{"compound": "Ta2O5 (tantalum(V) oxide)", "space_group": "#82", "method": "r2SCAN, harmonic, at constant volume", "harmonic heat capacity CV at 298 K (r2SCAN) [J/(mol K)]": 131.6, "experimental value": "Ta2O5 (phase not stated): heat capacity = 134.9 J/(mol K) (298 K)"}
{"compound": "Li2ThSb2", "space_group": "#164", "method": "r2SCAN+rVV10, harmonic, at constant volume", "harmonic heat capacity CV at 298 K (r2SCAN) [J/(mol K)]": 115.5}
{"compound": "Pd3Ge", "space_group": "#140", "method": "r2SCAN, harmonic, at constant volume", "harmonic heat capacity CV at 298 K (r2SCAN) [J/(mol K)]": 95.6}
{"compound": "CaRhH3", "space_group": "#221", "method": "r2SCAN, harmonic, at constant volume", "harmonic heat capacity CV at 298 K (r2SCAN) [J/(mol K)]": 67.0}
{"compound": "KAlSiO4", "space_group": "#166", "method": "r2SCAN+rVV10, harmonic, at constant volume", "harmonic heat capacity CV at 298 K (r2SCAN) [J/(mol K)]": 117.6, "experimental value": "KAlSiO4 (kaliophilite): heat capacity = 119.8 J/(mol K) (298 K)"}
{"compound": "CoNiBe3", "space_group": "#63", "system": "element: Ni", "method": "r2SCAN, harmonic, at constant volume", "harmonic heat capacity CV at 298 K (r2SCAN) [J/(mol K)]": 91.5}
{"compound": "half-Heusler HfIrSb", "space_group": "#216", "method": "r2SCAN, harmonic, at constant volume", "harmonic heat capacity CV at 298 K (r2SCAN) [J/(mol K)]": 71.7}
{"compound": "LuRh2Ge2", "space_group": "#139", "system": "element: Lu", "method": "r2SCAN, harmonic, at constant volume", "harmonic heat capacity CV at 298 K (r2SCAN) [J/(mol K)]": 117.5}
{"compound": "Sr2Sb", "space_group": "#139", "method": "r2SCAN, harmonic, at constant volume", "harmonic heat capacity CV at 298 K (r2SCAN) [J/(mol K)]": 73.5}
{"compound": "Sr4Pt4GeP3", "space_group": "#146", "method": "r2SCAN, harmonic, at constant volume", "harmonic heat capacity CV at 298 K (r2SCAN) [J/(mol K)]": 281}
{"compound": "LiBF4 (lithium borofluoride)", "space_group": "#88", "method": "r2SCAN+rVV10, harmonic, at constant volume", "harmonic heat capacity CV at 298 K (r2SCAN) [J/(mol K)]": 101.4}
{"compound": "Ba2PtAg", "space_group": "Amm2", "method": "r2SCAN, harmonic, at constant volume", "harmonic heat capacity CV at 298 K (r2SCAN) [J/(mol K)]": 98.8}
{"compound": "ScRhH3", "space_group": "Cmcm", "method": "r2SCAN, harmonic, at constant volume", "harmonic heat capacity CV at 298 K (r2SCAN) [J/(mol K)]": 63.5}
{"compound": "Li3Ge", "space_group": "#225", "method": "r2SCAN, harmonic, at constant volume", "harmonic heat capacity CV at 298 K (r2SCAN) [J/(mol K)]": 85.6}
{"compound": "RbNaO", "space_group": "#129", "method": "r2SCAN, harmonic, at constant volume", "harmonic heat capacity CV at 298 K (r2SCAN) [J/(mol K)]": 69.3}
{"compound": "calciotantite (CaTa4O11)", "system": "at: M", "method": "r2SCAN, harmonic, at constant volume", "harmonic heat capacity CV at 298 K (r2SCAN) [J/(mol K)]": 299}
{"compound": "MgPo", "space_group": "P63mc", "method": "r2SCAN, harmonic, at constant volume", "harmonic heat capacity CV at 298 K (r2SCAN) [J/(mol K)]": 47.4}
{"compound": "K4CdP2", "space_group": "#166", "system": "element: K", "method": "r2SCAN+rVV10, harmonic, at constant volume", "harmonic heat capacity CV at 298 K (r2SCAN) [J/(mol K)]": 167.3}
{"compound": "RhBe", "space_group": "Pm-3m", "method": "r2SCAN, harmonic, at constant volume", "harmonic heat capacity CV at 298 K (r2SCAN) [J/(mol K)]": 41.2}
{"compound": "Cs6AuSbTe", "space_group": "#44", "method": "r2SCAN+rVV10, harmonic, at constant volume", "harmonic heat capacity CV at 298 K (r2SCAN) [J/(mol K)]": 223.2}
{"compound": "TmTe2", "space_group": "#129", "method": "r2SCAN+rVV10, harmonic, at constant volume", "harmonic heat capacity CV at 298 K (r2SCAN) [J/(mol K)]": 73.5}
{"compound": "YZrO2N", "space_group": "#185", "method": "r2SCAN, harmonic, at constant volume", "harmonic heat capacity CV at 298 K (r2SCAN) [J/(mol K)]": 97.0}
{"compound": "ZrZnAl2", "space_group": "#123", "method": "r2SCAN, harmonic, at constant volume", "harmonic heat capacity CV at 298 K (r2SCAN) [J/(mol K)]": 90.4}
{"compound": "LiSn2As3O12", "space_group": "#35", "system": "element: Sn", "method": "r2SCAN+rVV10, harmonic, at constant volume", "harmonic heat capacity CV at 298 K (r2SCAN) [J/(mol K)]": 315}